Simulation summary

crystal  space group  functional  remark  excess enthalpy over a mechanical mixture of I-42d AgAlSe$_2$ and I-42d CuAlSe$_2$ [meV per atom]
CuAgAl$_2$Se$_4$  I-4  DFT-HSE06  doubtful: it includes the strain energy of another functional's geometry  9.645